First-principles data

crystal & space group & system & theory & remark & result \\
\hline
orthorhombic Zn₃Pt₂Ir & Cmmm & - & DFT (r2SCAN) & - & unscreened Drude plasma energy 5.59 eV; lowest principal unscreened plasma frequency 5.37 eV; lowest-energy plasmon 19.71 eV; plasmonic figure of merit −ε′/ε″ at 633 nm 0.24; percentage of solar radiation absorbed by an opaque slab 39 %; visible light transmittance of a 10 nm film 25 % \\
orthorhombic InNaCs₂Br₃Cl₃ & Fmm2 & - & DFT (r2SCAN) & doubtful & hole conductivity effective mass (directional harmonic mean) 1.267 mₑ \\
cubic InNi₄Y & F4̄3m & - & PET-OMat-S (machine-learned potential) & - & lowest optical-branch frequency at the BZ center (negative for an imaginary mode) 118.3 1/cm \\
monoclinic NpMnBaO₅ & C2/c & - & r2SCAN+U & - & distance to the convex hull 85 meV per atom; density ρ 6.33 g/cc \\
cubic AlMg₇ & Fm3̄m & - & DFT (r2SCAN) & - & DOS at EF 0.39 per eV per atom \\
MoSi2-type Au2Al & I4/mmm & +1.6% uniaxial strain along [110] & PET-OMat-S (machine-learned potential) & - & lowest optical-branch frequency at the BZ center (negative for an imaginary mode) 69.08 1/cm \\
tetragonal In₂HfMg & P4/mmm & - & DFT (r2SCAN) & - & Hf-5d N(EF) per eV per Hf atom 0.77; In-5s N(EF) per eV per In atom 0.035; In-5p N(EF) per eV per In atom 0.15 \\
orthorhombic VAg₅O₄F₂ & Amm2 & - & DFT (r2SCAN) & - & αe 3.00; stabilisation energy of the electron polaron 107 meV; polaronic electron mass 3.1 mₑ; hole Fröhlich parameter αh 4.46; h⁺ polaron binding energy 156 meV; effective LO phonon energy ħω_LO 34 meV \\
melt-quenched amorphous Ge–As–Se (38 at.% Ge, 29 at.% As and 33 at.% Se) & - & - & r2SCAN+rVV10 & a learned potential made the glass & density ρ 4.75 g/cc \\
Ti2NbMo & F-43m & - & DFT (r2SCAN) & - & density ρ 7.00 g/cc \\
cubic Rh₂NbMg & Fm3̄m & - & PET-OMat-S (machine-learned potential) & - & Hill shear modulus 23.93 GPa; Hill Young's modulus EH 68.67 GPa; stiffness matrix element C11 177.8 GPa; stiffness matrix element C12 173.6 GPa; stiffness matrix element C44 69.79 GPa; Poisson's ratio (Hill) 0.435 \\
triclinic C₂₆H₁₈Br₄CuN₄O₂ & P1̄ & - & hybrid DFT (HSE06) & - & computed energy gap 1.8 eV \\
orthorhombic indium fluoride & Cmcm & - & DFT (r2SCAN) & - & ⟨V_Bader⟩(In) 11.1 Å³; ⟨V_Bader⟩(F) 16.2 Å³ \\
BaZrO₃/Ba₀.₅Pb₀.₅SnO₃, pseudomorphic on Ba₀.₅Pb₀.₅SnO₃(001) & - & - & a dielectric-dependent hybrid + spin-orbit coupling & - & valence band discontinuity ΔEv (positive if higher in BaZrO₃) -0.256 eV; computed energy gap of BaZrO₃ 5.289 eV; computed energy gap of Ba₀.₅Pb₀.₅SnO₃ 3.025 eV \\
MnP-type nickel monosilicide & - & (001) surface plane, non-spin-polarized & DFT (r2SCAN) & - & surface energy 1.9 J m⁻² \\
Ca2Pt7AlSi3 & I-4m2 & - & DFT (r2SCAN) & - & nearest-neighbour bond length d(Pt–Si) 2.35 Å; nearest-neighbour bond length d(Pt–Al) 2.80 Å; Pt–Pt nearest-neighbor distance 2.80 Å; nearest-neighbour bond length d(Ca–Pt) 3.07 Å \\